Simulation summary

r2SCAN gives the (021) surface of Pd5B (P21/c) a surface energy of 1.67 J/m². r2SCAN+rVV10 predicts that the (001) surface of MoCr2Mn2 (I4/mmm) has a surface energy of 2.76 J/m². r2SCAN+D3(BJ) gives the (010) surface of Ba2Ag2Sn (C2/c) (9.4 Å film) (remark: doubtful: it includes the strain energy of another functional's geometry) a surface energy of 0.84 J/m². r2SCAN gives the (100) surface of La3Al2Sn2 (Immm) (8.8 Å film) a surface energy of 1.01 J/m². r2SCAN predicts that orthorhombic Pt₃Ni₇(1 1 0) (Pmm2, No. 25) has a surface energy of 1.81 J/m². r2SCAN gives hexagonal V₈Ge₅C₄(0001) (P6̄m2, No. 187) a surface energy of 1.22 J/m². r2SCAN gives orthorhombic InCd₂SbTe₂(0 1 0) (Imm2, No. 44) a surface energy of 0.24 J/m². r2SCAN gives monoclinic Si₃B₁₀C(0 1 0) (Cm, No. 8) a surface energy of 3.38 J/m². r2SCAN gives monoclinic CdCu₂SiTeS₃(0 1 0) (Cm, No. 8) a surface energy of 0.48 J/m². LDA predicts that hexagonal Ni₆GeP₂(101̄2) (P6̄2c, No. 190) (NM calculation) has a surface energy of 1.61 J/m². r2SCAN predicts that aluminate sodalite Al₆Sr₄O₁₂S(1 1 0) has a surface energy of 1.27 J/m². r2SCAN+rVV10 gives orthorhombic Ba(OH)₂·H₂O(1 2 0) (Pmc2₁, No. 26) (H-terminated, with half a plane of O₂H₂, half a plane of O₂H₂, O, Ba, H and H beneath) a surface energy of 0.55 J/m². r2SCAN predicts that triclinic Cs₂H₂SiP₄O₁₄(0 0 1) (P1̄, No. 2) (Cs-terminated, with O and O beneath) has a surface energy of 0.21 J/m². rMS-RPBEl gives tetragonal Cu₄Ni₂Sc(1 0 1) (I4/mmm, No. 139) (film thickness 11.2 Å) (remark: doubtful: it includes the strain energy of another functional's geometry) a surface energy of 1.79 J/m². mBEEF predicts that orthorhombic Pd₂MgCa₂(1 0 0) (Immm, No. 71) (film thickness 8.6 Å) (remark: doubtful: it includes the strain energy of another functional's geometry) has a surface energy of 0.91 J/m². r2SCAN+rVV10 predicts that monoclinic HgTeSe₂(1 0 0) (P2₁, No. 4) has a surface energy of 0.30 J/m².